| Formula | Space group | Method | Remark | Result | observed |
|---|---|---|---|---|---|
| monoclinic AlScLa2O6 | P21/c | r²SCAN | - | density 6.12 g/cm³; energy above competing phases 17 meV/atom; cohesive energy 6.96 eV/atom | - |
| orthorhombic Er4BSe3 | Cmmm | r²SCAN | - | density 8.60 g/cm³; energy above competing phases 11 meV/atom; states at Fermi level 0.23 per eV per atom | - |
| monoclinic Zr6CN5 | C2/m | r²SCAN | - | density 7.12 g/cm³; energy above competing phases 1 meV/atom; cohesive energy 7.29 eV/atom; states at Fermi level 0.27 per eV per atom | - |
| trigonal Y3Sb2S | P-3m1 | r²SCAN | - | density 5.590 g/cm³; mean distance to the nearest neighbour 2.968 Å; lattice constant a 4.238 Å; lattice constant c 10.36 Å; mean distance from the Y site to its 6 nearest neighbours 2.997 Å | - |
| a-SiO2–GeO2–Al2O3 (79 mol% SiO2, 18.5 mol% GeO2, 2.6 mol% Al2O3) | - | r2SCAN+rVV10 | a learned potential made the glass | density 2.542 g/cm³; Young's modulus 67.832 GPa; mean coordination of the cations 4.020; mean bond length 1.650 Å; formation energy -2.746 eV/atom | - |
| orthorhombic B4Al3Sb4As3 | Imm2 | r²SCAN | - | density 4.879 g/cm³; mean distance to the nearest neighbour 2.338 Å; lattice constant a 3.797 Å; lattice constant b 3.824 Å; lattice constant c 39.19 Å; mean distance from the B site to its 4 nearest neighbours 2.243 Å | - |
| tetragonal CuPt4Ca2Si3 | P-4m2 | r²SCAN | elastically unstable | density 9.63 g/cm³ | - |
| amorphous Hf67Al33 oxynitride with 14% N | - | r2SCAN+rVV10 | a learned potential made the glass | density 7.95 g/cm³ | - |
| Co2(CO3)(OH)2 | P21/c | r2SCAN+U | - | density 3.96 g/cm³; energy above competing phases -11 meV/atom | - |
| cubic In2CdS4 | Fd-3m | r2SCAN+rVV10 | - | density 4.86 g/cm³; energy above competing phases -43 meV/atom; cohesive energy 3.51 eV/atom | density 4.85 g/cm³ (cadmoindite) |
| rhombohedral Zn6SnS7 | R3m | r²SCAN | - | density 4.156 g/cm³; mean distance to the nearest neighbour 2.356 Å; lattice constant a 3.825 Å; lattice constant c 69.58 Å; mean distance from the Sn site to its 4 nearest neighbours 2.779 Å | - |
| monoclinic Si2B11P | Cm | r²SCAN | - | density 2.54 g/cm³; energy above competing phases 5 meV/atom; cohesive energy 5.95 eV/atom | - |
| tetragonal Ir4Ru | I4/m | r²SCAN | - | density 20.56 g/cm³; energy above competing phases 8 meV/atom; cohesive energy 6.99 eV/atom; states at Fermi level 0.83 per eV per atom | - |
| monoclinic FeTe2 | C2/m | r2SCAN+rVV10 | - | density 7.89 g/cm³; energy above competing phases 46 meV/atom; cohesive energy 3.37 eV/atom; states at Fermi level 0.33 per eV per atom | FeTe2 (Pnnm): density 8.094 g/cm³ (300 K), cohesive energy 3.02 eV per atom (atomization enthalpy at 298 K, from formation enthalpy) |
| tetragonal SrNaP | P4/nmm | r²SCAN | - | density 3.06 g/cm³; energy above competing phases 26 meV/atom; cohesive energy 3.05 eV/atom | - |
| B2 InRh | - | r²SCAN | - | density 10.99 g/cm³; energy above competing phases -46 meV/atom; cohesive energy 4.44 eV/atom; states at Fermi level 0.64 per eV per atom | - |